At the r2SCAN+rVV10 level, LaInSn2Br8 in P2/m shows a VB1–VB2 splitting of 0.83 eV.

At the r2SCAN level, Tl3Cu3V2S8 in C2 shows a VB1–VB2 splitting of 0.15 eV.

According to r2SCAN, InAlF6 in P-31c has a VB1–VB2 splitting of 0.00 eV.

According to r2SCAN+rVV10, C4H12I5N in C2/c has a VB1–VB2 splitting of 0.00 eV.

According to r2SCAN, In2BP3O12 in P63/m has a VB1–VB2 splitting of 0.00 eV.

According to r2SCAN+rVV10, ReSbOF10 in Cmmm has a VB1–VB2 splitting of 0.00 eV.

According to r2SCAN, CaAl2TeO6 in C2/c has a VB1–VB2 splitting of 0.00 eV.

At the r2SCAN level, As2O5 in P212121 shows a VB1–VB2 splitting of 0.00 eV.

According to r2SCAN, NaSbSeS in R3m has a VB1–VB2 splitting of 1.08 eV.

According to r2SCAN, NaAg2AlF6 in R-3 has a VB1–VB2 splitting of 0.00 eV.

At the r2SCAN+rVV10 level, K2BrCl in R-3m shows a VB1–VB2 splitting of 0.00 eV.

At the r2SCAN+rVV10 level, Fr2TlLaCl6 in Fm-3m shows a VB1–VB2 splitting of 1.49 eV.

At the r2SCAN+rVV10 level, Cs3KTh2S6 in C2/m shows a VB1–VB2 splitting of 0.05 eV.

According to r2SCAN, Ga3O3(AsO4) in R3m has a VB1–VB2 splitting of 0.00 eV.

According to r2SCAN+rVV10, Bi2Se3 in P-3m1 has a VB1–VB2 splitting of 0.97 eV.

According to r2SCAN, ScGaS2 in P63/mmc has a VB1–VB2 splitting of 1.52 eV.

At the r2SCAN level, CaMg7Si8O24 in P1 shows a VB1–VB2 splitting of 0.05 eV.

At the r2SCAN level, Ag2MgO4 in I41/a shows a VB1–VB2 splitting of 0.00 eV.

At the r2SCAN level, YAl7N8 in Cm shows a VB1–VB2 splitting of 0.15 eV.

According to r2SCAN, Li6ZnF8 in Fm-3m has a VB1–VB2 splitting of 0.00 eV.

At the r2SCAN+rVV10 level, Se in P212121 shows a VB1–VB2 splitting of 0.00 eV.

According to r2SCAN, Tl2GeTe3O12 in R-3m has a VB1–VB2 splitting of 0.01 eV.

At the r2SCAN+rVV10 level, C32H26N2O2S4 in P-1 shows a VB1–VB2 splitting of 0.75 eV.

At the r2SCAN level, KNaF2 in R-3m shows a VB1–VB2 splitting of 0.00 eV.